DFT results

Within r²SCAN, orthorhombic CaVC [#63] (no spin) is found to have a formation energy of -0.33 eV per atom.